| compound | space group | functional | result |
|---|---|---|---|
| Ge1 O8 Si2 Sn1 | C2, #5 | DFT-PBEsol | unit cell volume 368.4 Å³; number of atoms in the cell 24 |
| Ag2 Mo2 Rh1 Ru3 | Amm2, #38 | PET-OMat-S (machine-learned potential) | unit cell volume (Z = 2) 241.4 Å³; volume per atom 15.09 Å³ |
| manganese trichloride (MnCl₃) | C2/c, #15 | r2SCAN+U+rVV10 | cell volume 344.5 Å³; number of formula units Z 4 |
| Au1 Pt4 U1 | F4̄3m, #216 | DFT-PBEsol | unit cell volume (24 atoms) 412.2 Å³ |
| Bi2 Sb1 Se4 | C2/m, #12 | r2SCAN+rVV10 | conventional cell volume 420.7 Å³; number of formula units Z 2 |
| SrCu(HF2)F4 | P-1 | DFT (r2SCAN) | unit cell volume (9 atoms) 110.8 Å³ |
| Al1 Ge1 Y1 | I4₁md, #109 | SevenNet-l3i5 (machine-learned potential) | cell volume 253.7 Å³; number of atoms in the cell 12; volume per atom 21.14 Å³ |
| Ba2ZnAs2 | P21/c | r2SCAN+rVV10 | volume of the conventional unit cell (Z = 4) 638.2 Å³ |